Calculated properties

1. Fe5Pt4Au (P4/mmm): r2SCAN unscreened Drude plasma energy 6.41 eV, minimum unscreened plasma energy over polarizations 5.57 eV, lowest plasmon energy ħω_pl 23.21 eV, absorptance averaged over the solar spectrum in the opaque limit 37 %, visible transmittance T_vis at a film thickness of 10 nm 17 %, width of the hyperbolic region 0.00 eV
2. NiAu4Zn3 (P4/mmm): r2SCAN unscreened Drude plasma energy 7.35 eV, minimum unscreened plasma energy over polarizations 7.07 eV, −ε1/ε2 at 633 nm 1.1, absorptance averaged over the solar spectrum in the opaque limit 24 %, visible transmittance T_vis at a film thickness of 10 nm 28 %, width of the hyperbolic region 0.00 eV